1. CaMgPtGa (C2/m): r²SCAN bulk elastic modulus 59 GPa